{"compound": "Sr2Pd2In", "space_group": "C2/c", "system": "neutral Pd vacancy, Pd-rich", "method": "r2SCAN", "unrelaxed formation energy E_f [eV]": 1.65, "net moment change [μ_B]": 0.0}
{"compound": "Ni2GaO4", "space_group": "Fd-3m", "system": "neutral Ga vacancy, Ga-rich", "method": "r²SCAN+U", "unrelaxed formation energy E_f [eV]": 8.23, "net moment change [μ_B]": -3}
{"compound": "Bi6O8S", "space_group": "R-3", "system": "neutral S vacancy, S-rich", "method": "r2SCAN", "unrelaxed formation energy E_f [eV]": 3.16, "net moment change [μ_B]": 0.0}
{"compound": "MgCuAl4", "space_group": "Cmcm", "system": "neutral Mg vacancy, Mg-rich", "method": "r2SCAN", "unrelaxed formation energy E_f [eV]": 0.91, "net moment change [μ_B]": 0.0}
{"compound": "zinc-blende BeTe", "system": "neutral Te vacancy, Te-rich", "method": "r2SCAN", "unrelaxed formation energy E_f [eV]": 4.94, "net moment change [μ_B]": 0.0}
{"compound": "Tl10Hg3Cl16", "space_group": "I4/m", "system": "neutral Tl vacancy, site 16i at 0.13 0.34 0.41, Tl-rich", "method": "r²SCAN+rVV10", "unrelaxed formation energy E_f [eV]": 3.10, "net moment change [μ_B]": 1}
{"compound": "antifluorite Mg2Ge", "space_group": "Fm-3m", "system": "neutral Ge vacancy, Ge-rich", "method": "r2SCAN", "unrelaxed formation energy E_f [eV]": 3.13, "net moment change [μ_B]": 0.0}
{"compound": "Sr3P14", "space_group": "P21/c", "system": "neutral P vacancy, site 4e at 0.39 0.68 0.55, P-rich", "method": "r2SCAN", "unrelaxed formation energy E_f [eV]": 1.83, "net moment change [μ_B]": 1}
{"compound": "Cu2BeSiS4", "space_group": "I-42m", "system": "neutral Be vacancy, Be-rich", "method": "r2SCAN", "unrelaxed formation energy E_f [eV]": 2.60}
{"compound": "Ca4In2O", "space_group": "I41/amd", "system": "neutral O vacancy, O-rich", "method": "r2SCAN", "unrelaxed formation energy E_f [eV]": 7.02}
{"compound": "ordered CoGa0.75Al0.25", "space_group": "P4/mmm", "system": "neutral Al vacancy, Al-rich", "method": "r2SCAN", "remark": "ends as Co on Al's site beside a vacancy of Co", "unrelaxed formation energy E_f [eV]": 3.82, "net moment change [μ_B]": 3.1}
{"compound": "Heusler Ni2TiGa", "system": "neutral Ga vacancy, Ga-rich", "method": "r2SCAN", "remark": "ends as Ni on Ga's site beside a vacancy of Ni", "unrelaxed formation energy E_f [eV]": 3.19, "net moment change [μ_B]": 0.0}
{"compound": "Ba2Cr3As2O2", "space_group": "I4/mmm", "system": "neutral O vacancy, O-rich", "method": "r2SCAN", "unrelaxed formation energy E_f [eV]": 5.68, "net moment change [μ_B]": 1.3}
{"compound": "GeSi3", "space_group": "P-4m2", "system": "neutral Ge vacancy, Ge-rich", "method": "r2SCAN", "unrelaxed formation energy E_f [eV]": 4.28, "net moment change [μ_B]": 0.0}
{"compound": "KNbS4", "space_group": "C2/c", "system": "neutral K vacancy, K-rich", "method": "r²SCAN+rVV10", "unrelaxed formation energy E_f [eV]": 4.03, "net moment change [μ_B]": 0.8}
{"compound": "Ti2V2C3", "space_group": "C2/m", "system": "neutral Ti vacancy, Ti-rich", "method": "r2SCAN", "unrelaxed formation energy E_f [eV]": 6.71}
{"compound": "Hf6C4As", "space_group": "Cmcm", "system": "neutral Hf vacancy, site 4c at 0 0.15 0.25, Hf-rich", "method": "r2SCAN", "unrelaxed formation energy E_f [eV]": 4.06}
{"compound": "BaTaSe3", "space_group": "P63/mmc", "system": "neutral Ta vacancy, Ta-rich", "method": "r²SCAN+rVV10", "unrelaxed formation energy E_f [eV]": 2.69, "net moment change [μ_B]": 0.0}
{"compound": "PtAg3", "space_group": "Pm-3m", "system": "neutral Pt vacancy, Pt-rich", "method": "r2SCAN", "unrelaxed formation energy E_f [eV]": 0.84, "net moment change [μ_B]": 0.0}
{"compound": "InTi4N3", "space_group": "P63/mmc", "system": "neutral Ti vacancy, site 4e at 0 0 0.15, Ti-rich", "method": "r2SCAN", "unrelaxed formation energy E_f [eV]": 3.54, "net moment change [μ_B]": 0.0}
{"compound": "CrCoP", "space_group": "Pnma", "system": "neutral Co vacancy, Co-rich", "method": "r2SCAN", "unrelaxed formation energy E_f [eV]": 1.10, "net moment change [μ_B]": -0.4}